Ga1 Mg1 Pd1 Sr1 in R3m, No. 160; r2SCAN; Im ε_inter at ħω = 0.5 eV: 23; Im ε_inter at ħω = 0.75 eV: 36; Im ε_inter at ħω = 1 eV: 31; Im ε_inter at ħω = 1.25 eV: 29; Im ε_inter at ħω = 1.5 eV: 15; Im ε_inter at ħω = 2 eV: 9.9
Pt3 Zr7 in P6₃mc, No. 186; r2SCAN; Im ε_inter at ħω = 3 eV: 12; Im ε_inter at ħω = 5 eV: 11
Ga1 Zn1 Zr6 in Pm3̄, No. 200; r2SCAN; Im ε_inter at ħω = 3 eV: 12; Im ε_inter at ħω = 5 eV: 6.8
La2 Ni1 Pt3 Si4 in P4̄m2, No. 115; r2SCAN; Im ε_inter at ħω = 3 eV: 11; Im ε_inter at ħω = 5 eV: 8.9
Be1 Cu4 Hf1 in R3m, No. 160; r2SCAN; Im ε_inter at ħω = 0.5 eV: 1.3; Im ε_inter at ħω = 0.75 eV: 16; Im ε_inter at ħω = 1 eV: 48; Im ε_inter at ħω = 1.25 eV: 73; Im ε_inter at ħω = 1.5 eV: 60; Im ε_inter at ħω = 2 eV: 28
Cu1 La1 Pd1 Y1 in Amm2, No. 38; r2SCAN; Im ε_inter at ħω = 3 eV: 9.5; Im ε_inter at ħω = 5 eV: 6.7
Ca1 Ge1 Rh3 Sn1 in P6̄m2, No. 187; r2SCAN; Im ε_inter at ħω = 0.5 eV: 36; Im ε_inter at ħω = 0.75 eV: 15; Im ε_inter at ħω = 1 eV: 18; Im ε_inter at ħω = 1.25 eV: 25; Im ε_inter at ħω = 1.5 eV: 24; Im ε_inter at ħω = 2 eV: 15
Mo1 W1 Zr1 in Imma, No. 74; r2SCAN; Im ε_inter at ħω = 0.5 eV: 28; Im ε_inter at ħω = 0.75 eV: 27; Im ε_inter at ħω = 1 eV: 31; Im ε_inter at ħω = 1.25 eV: 40; Im ε_inter at ħω = 1.5 eV: 40; Im ε_inter at ħω = 2 eV: 36